Computed values

| compound | symmetry | system | functional | remark | result |
|---|---|---|---|---|---|
| hexagonal GdCuO₂ | P6₃/mmc | -3% biaxial strain in the (0001) plane, other dimensions held | MACE-MPA-0 (machine-learned potential) | - | lowest optical-branch frequency at the BZ center (negative for an imaginary mode) 24.67 1/cm |
| rhombohedral CsAuF₆ (cesium hexafluoroaurate) | R-3 | -3% biaxial strain in the (10-10) plane, other dimensions held | r²SCAN | - | lowest optical-branch frequency at the BZ center (negative for an imaginary mode) 70.78 1/cm; ε∞ (isotropic average) 2.551; zero-frequency electronic refractive index (directional average) 1.597 |
| cubic PbTaO₃ | Pm-3m | - | vdW-DF3-opt1 | - | lowest optical-branch frequency at the BZ center (negative for an imaginary mode) 59.86 1/cm |
| NiAuSn | I4/mmm | - | MACE-MPA-0 (machine-learned potential) | - | lowest optical-branch frequency at the BZ center (negative for an imaginary mode) 55.91 1/cm |
| orthorhombic VRuPtAu | Pmmm | +3% biaxial strain in the (100) plane | PBEsol | - | lowest optical-branch frequency at the BZ center (negative for an imaginary mode) -69.28 1/cm |
| monoclinic Sc₂InAlN₄ | C2/m | -0.8% uniaxial strain along [100] | r²SCAN | - | lowest optical-branch frequency at the BZ center (negative for an imaginary mode) 158.3 1/cm |
| tetragonal Nb₃IrPt₂ | P4/mmm | - | PBEsol | - | lowest optical-branch frequency at the BZ center (negative for an imaginary mode) 76.28 1/cm; phonon-limited in-plane resistivity ρab at room temperature 12.21 micro-ohm cm; ρph(300 K) along c 19.51 micro-ohm cm; total EPC strength λ 0.492; electronic mean free path ℓ at room temperature 7.409 nm |
| tetragonal Fe₅Ni | P4/mmm | +1.5% uniaxial strain along [001] | PET-OMat-S (machine-learned potential) | not the ground state | lowest optical-branch frequency at the BZ center (negative for an imaginary mode) 73.07 1/cm |